Compound, Symmetry, Theory, Result
NaNpCl4, Imma, r2SCAN+rVV10, convex hull distance ΔE_hull 122 meV/atom; cohesion energy 4.17 eV per atom; crystal density 3.63 g/cm³; formation enthalpy with spin-orbit coupling -2.242 eV per atom
NaScP2S6, Fdd2, r2SCAN, convex hull distance ΔE_hull 0.0 meV/atom; cohesion energy 3.98 eV per atom; crystal density 2.11 g/cm³
Ag₂O₇Pu₂, "C2/m, monoclinic", r2SCAN+U, convex hull distance ΔE_hull 99 meV/atom; crystal density 8.56 g/cm³
ordered ScI₀.₅Br₁.₅, "C2/m, monoclinic", r2SCAN+rVV10, convex hull distance ΔE_hull 23 meV/atom; cohesion energy 4.03 eV per atom; crystal density 4.43 g/cm³; formation enthalpy with spin-orbit coupling -1.634 eV per atom
Ba₂Cu₅S₆Y, "C2/m, monoclinic", r2SCAN, convex hull distance ΔE_hull 5 meV/atom; cohesion energy 4.55 eV per atom; crystal density 5.14 g/cm³
KCa2AtO6, R3, r2SCAN, convex hull distance ΔE_hull 39 meV/atom; crystal density 4.48 g/cm³; formation enthalpy with spin-orbit coupling -1.692 eV per atom
Cl₃NP₂Sr₆, "C2/m, monoclinic", r2SCAN+rVV10, convex hull distance ΔE_hull 38 meV/atom; cohesion energy 4.16 eV per atom; crystal density 3.58 g/cm³
FeIF3, P21/c, r2SCAN+U, convex hull distance ΔE_hull 173 meV/atom; crystal density 3.70 g/cm³; formation enthalpy with spin-orbit coupling -1.936 eV per atom